First-principles data

Ba3CrN4 in #62 / r²SCAN / bulk modulus divided by modulus of rigidity 2.69 / compressional wave velocity 4.41 km s⁻¹ / transverse wave speed c_T 2.20 km s⁻¹ / Debye-averaged speed of sound 2.47 km s⁻¹ / Debye temperature T_D 279 K / lower limit of lattice thermal conductivity 0.71 W/m-K
CoPt4Be in #123 / r²SCAN / abs(m_spin) on Co (SOC) 2.22 μ_B / total spin magnetization with SOC 2.69 μB per formula unit
Ca2AgGe2Si in #69 / r²SCAN / V_zz(Si) 2.02 ×10²¹ V/m² / electric field gradient asymmetry η at the silicon nucleus 0.08
CrH2 in #139 / PBEsol+DMFT at 600 K with a fixed double counting / relative DMFT spectral weight of the magnetic ions at the poorer gap edge (taken as 0 for no gap or a gap set by a wide band) 0.00 %
Mg2SiGeO6 in #12 / r²SCAN / cell parameter a 9.220 Å / b 2.748 Å / c-axis length 6.799 Å / mass per unit volume 4.732 g/cm³ / average nearest-neighbour interatomic distance 1.871 Å / angle between the a and c axes of the conventional cell 91.35 degrees
CrPSe3S in #12, temp. 600 K / r2SCAN+rVV10 / ω at 50% κ_ph accumulation 38 cm^-1 / ω at 90% κ_ph accumulation 89 cm^-1
AgInSnTe4 in #82 / r2SCAN+rVV10 / stiffness matrix element C11 40.9 GPa / stiffness matrix element C12 22.6 GPa / stiffness matrix element C13 23.9 GPa / stiffness matrix element C33 42.1 GPa / stiffness matrix element C44 20.7 GPa / stiffness matrix element C66 21.7 GPa
MoC4O4F6 in #2 / r2SCAN+U+rVV10 / stiffness matrix element C11 36.0 GPa / stiffness matrix element C12 10.2 GPa / stiffness matrix element C13 7.3 GPa / stiffness matrix element C22 16.8 GPa / stiffness matrix element C23 14.6 GPa / stiffness matrix element C33 24.1 GPa
thortveitite-type Sc2Ge2O7, ε_biax = +1.5% in the (100) plane / r2SCAN+D3(BJ)-ATM / mean high-frequency relative permittivity 3.576 / static refractive index n(0) averaged over directions 1.891 [measured: unstrained Sc2Ge2O7 (C2/m): refractive index 1.847]
NiPd4In in Cmmm / r2SCAN+rVV10 / mean atomic volume 14.8 Å^3/atom
Hf2PdZn6 in P-3m1 / r²SCAN / formation energy from the elements -0.26 eV per atom
Ca2BiF in P21/c / r2SCAN+rVV10 shifted to the HSE06 gap / calculated absorption onset relative to the band gap 0.17 eV / energy at which direct absorption first reaches 10 per micrometre 2.01 eV / absorption coefficient at 589 nm from direct transitions 13 per μm / η_max of an ideal 0.5 μm thick solar cell (direct transitions only) 26.3 %
CdAs2 in I4122, -0.8% uniaxial strain along [001] / PET-OMAD-S (machine-learned potential) / softest optical mode frequency at q = 0 (negative if unstable) 45.05 cm^-1
La2YAg in #139 / r²SCAN (remark: metallic, and in good metals electrons carry most of the heat) / bulk modulus divided by modulus of rigidity 1.79 / compressional wave velocity 3.19 km s⁻¹ / transverse wave speed c_T 1.80 km s⁻¹ / Debye-averaged speed of sound 2.01 km s⁻¹ / Debye temperature T_D 190 K / lower limit of lattice thermal conductivity 0.38 W/m-K
Cd(OH)Cl in #186 / r2SCAN+rVV10 / V_zz(Cd) 8.34 ×10²¹ V/m² / electric field gradient asymmetry η at the cadmium nucleus 0.00 / V_zz(O) 9.29 ×10²¹ V/m² / electric field gradient asymmetry η at the oxygen nucleus 0.00 / magnitude of the O quadrupole coupling constant 5.75 MHz / O NQR frequency ν_NQR (highest line) 1.72 MHz
MgBeSe2 in #122 / HSE / calculated electronic band gap 3.63 eV